Sr3Ta2O8 (C2/c) by r2SCAN shifted to the HSE06 gap => refractive index at 589 nm normal to the ab plane 1.88, nb(589 nm) 1.91, RI at 589 nm (along a) 1.93
La3PdO6 (R-3) by r2SCAN shifted to the HSE06 gap => refractive index for 589 nm light polarised normal to the c axis 2.39, refractive index nc at 589 nm 2.21
monoclinic Fe5 O12 Si3 (Cc) by r2SCAN+U shifted to the HSE06 gap => RI at 589 nm (3° from the c axis) 2.01, index of refraction at 589 nm along a principal axis tilted 47° from a 2.02, index of refraction at 589 nm along a principal axis tilted 33° from b 2.03
triclinic C4H14F6N8S2Si (P-1) by r2SCAN+rVV10 shifted to the HSE06 gap => index of refraction at 589 nm along a principal axis tilted 30° from b 1.51, RI at 589 nm (39° from the c axis) 1.76, RI at 589 nm (51° from the c axis) 1.88
monoclinic sodium manganese chromium chloride NaMn2CrCl8 (P2/m) by r2SCAN+U shifted to the HSE06 gap => nb(589 nm) 1.97, index of refraction at 589 nm along a principal axis tilted 24° from a 2.02, RI at 589 nm (23° from the c axis) 2.04
CaO (P63/mmc) by r2SCAN shifted to the HSE06 gap => refractive index for 589 nm light polarised normal to the c axis 1.85, refractive index nc at 589 nm 1.86; vs experiment: CaO (cubic, Fm-3m): refractive index 1.8396 (single crystal, at 589 nm, 298 K); CaO (lime, rock-salt, Fm-3m): refractive index 1.846 (at 530 nm)
orthorhombic Ag1 Ga1 Po1 Se1 (I212121) by r2SCAN+rVV10 shifted to the HSE06 gap => RI at 589 nm (along a) 3.90, nb(589 nm) 4.00, refractive index nc at 589 nm 3.85
NaGaTeSe (Cc) by r2SCAN+rVV10 shifted to the HSE06 gap => RI at 589 nm (10° from the c axis) 2.55, index of refraction at 589 nm approximately perpendicular to the bc-plane 2.71, nb(589 nm) 2.73